Computed values

Q: What does r²SCAN give for Hf2NbC3 (P-3m1) (+0.8% uniaxial strain along [0001])?
A: The lowest ω_opt(Γ) (< 0 if imaginary) is 114.5 cm-1.

Task: estimate the GGA-PBEsol result for V3W2 (Fmmm) (fixed Ta2V3 cell).
Answer: lowest ω_opt(Γ) (< 0 if imaginary) 84.13 cm-1

Task: estimate the r²SCAN result for Be4Si3CN8 (C2) (uniaxially strained by -3.6% along [001]).
Answer: lowest ω_opt(Γ) (< 0 if imaginary) 199.8 cm-1, one-third of the trace of the high-frequency dielectric tensor 4.290 and zero-frequency electronic refractive index (directional average) 2.071

Q: What does r²SCAN give for FeNi2Te4 (C2/m) (at 7.5 GPa)?
A: The lowest ω_opt(Γ) (< 0 if imaginary) is 61.31 cm-1.

Q: What does HSE give for MnFe2Si (Fm-3m) (+0.75% uniaxial strain along [001]) (remark: doubtful)?
A: The lowest ω_opt(Γ) (< 0 if imaginary) is -440.1 cm-1.

Task: estimate the r²SCAN+rVV10 result for Sn3GeS6Se2 (P3m1).
Answer: lowest ω_opt(Γ) (< 0 if imaginary) 16.98 cm-1

Q: What does PET-OMat-S (machine-learned potential) give for Ga5Ni2Sr (Immm)?
A: The lowest ω_opt(Γ) (< 0 if imaginary) is 58.21 cm-1.

Task: estimate the GGA-PBEsol result for lanthanum niobate (P2/c) (fixed LuNbO4 cell).
Answer: lowest ω_opt(Γ) (< 0 if imaginary) 100.8 cm-1, one-third of the trace of the high-frequency dielectric tensor 5.392 and zero-frequency electronic refractive index (directional average) 2.322
In experiments on unstrained LaNbO4 (fergusonite, C2/c), the refractive index is 2.187 (single crystal, greatest principal value).

Task: estimate the PET-OMat-S+D3(BJ) (machine-learned potential) result for SnMgO2 (I4mm) (biaxial ε_∥ = -0.5%, (100) plane).
Answer: lowest ω_opt(Γ) (< 0 if imaginary) 204.4 cm-1

Q: What does GGA-PBEsol give for Mn2OSe (I-42d) (remark: not the ground state)?
A: The lowest ω_opt(Γ) (< 0 if imaginary) is 66.55 cm-1.

Task: estimate the r²SCAN result for Ca4SrO5 (C2/m) ((001) plane strained biaxially by +1.6%, remaining dimensions unchanged).
Answer: lowest ω_opt(Γ) (< 0 if imaginary) 127.1 cm-1, one-third of the trace of the high-frequency dielectric tensor 3.515 and zero-frequency electronic refractive index (directional average) 1.875

Task: estimate the GGA-PBEsol result for Al3P2As (P3m1) (uniaxially strained by +0.75% along [1-100]).
Answer: lowest ω_opt(Γ) (< 0 if imaginary) 74.59 cm-1, orientation-averaged phonon thermal conductivity at 300 K 44.54 W/(m·K), κ_L perpendicular to c at 300 K 50.50 W/(m·K), lattice thermal conductivity parallel to c (300 K) 32.62 W/(m·K) and κ_l,avg (300 K, no isotope scattering) 44.54 W/(m·K)

Q: What does GGA-PBEsol give for CuAg2SiTe4 (I-42m) (uniaxially strained by +3% along [001])?
A: The lowest ω_opt(Γ) (< 0 if imaginary) is 47.33 cm-1.

Task: estimate the MACE-MPA-0 (machine-learned potential) result for Ga3ZnZr3Ge2 (P-62m).
Answer: lowest ω_opt(Γ) (< 0 if imaginary) 81.09 cm-1

Q: What does PBEsol+U give for wurtzite zinc selenide (uniaxially strained by -0.5% along [11-20])?
A: The lowest ω_opt(Γ) (< 0 if imaginary) is 51.49 cm-1, the one-third of the trace of the high-frequency dielectric tensor is 7.045 and the zero-frequency electronic refractive index (directional average) is 2.654.
As measured, unstrained ZnSe (F-43m) has an electronic permittivity of 6 and a refractive index of 2.4 (infrared).

Task: estimate the SevenNet-0 (machine-learned potential) result for WTa4C2N3 (P3m1).
Answer: lowest ω_opt(Γ) (< 0 if imaginary) 44.60 cm-1

Q: What does HSE give for In4YSr (I-4m2)?
A: The lowest ω_opt(Γ) (< 0 if imaginary) is -39.89 cm-1.

Q: What does optB88-vdW give for ZnCd3S2Te2 (Pmm2)?
A: The lowest ω_opt(Γ) (< 0 if imaginary) is 23.21 cm-1.

Q: What does GFN1-xTB (tight binding) give for Ti2Se3 (R-3c) (biaxial ε_∥ = +0.5%, (0001) plane)?
A: The lowest ω_opt(Γ) (< 0 if imaginary) is 93.77 cm-1.

Q: What does PET-MAD-S 1.6 (machine-learned potential) give for molybdenum phosphide (Cmcm)?
A: The lowest ω_opt(Γ) (< 0 if imaginary) is 74.93 cm-1.

Q: What does HSE give for Hf5TiS6 (P-62m) (-1% biaxial strain in the (0001) plane)?
A: The lowest ω_opt(Γ) (< 0 if imaginary) is 136.3 cm-1.

Q: What does r²SCAN give for scheelite-type calcium molybdate?
A: The lowest ω_opt(Γ) (< 0 if imaginary) is 113.4 cm-1.

Task: estimate the PET-OMAD-S (machine-learned potential) result for Al3Ga2N5 (R3m).
Answer: lowest ω_opt(Γ) (< 0 if imaginary) 93.85 cm-1, orientation-averaged phonon thermal conductivity at 300 K 118.5 W/(m·K), κ_L perpendicular to c at 300 K 143.6 W/(m·K) and κ_l,avg (300 K, no isotope scattering) 126.0 W/(m·K)

Task: estimate the DFT-LDA result for PbSiGe2 (C2/m).
Answer: lowest ω_opt(Γ) (< 0 if imaginary) 36.50 cm-1